Computed values

Q: What does DFT (PBEsol) give for Zn4Au8Fe3Mn in Pm-3m?
A: The volume of the conventional unit cell is 240.7 Å³ and the number of atoms in the cell is 16.

Q: What does DFT (PBE) give for PbSi2Ge3 in I-4m2?
A: The volume of the conventional unit cell (12 atoms) is 302.8 Å³.

Task: estimate the MACE-MPA-0 (machine-learned potential) result for Bi2Ba5OSe in P4/mmm.
Answer: volume of the conventional unit cell (9 atoms) 351.9 Å³ and volume per atom 39.10 Å³

Q: What does vdW-DF give for HfClI3 in P63mc?
A: The volume of the conventional unit cell (10 atoms) is 482.7 Å³ and the volume per atom is 48.27 Å³.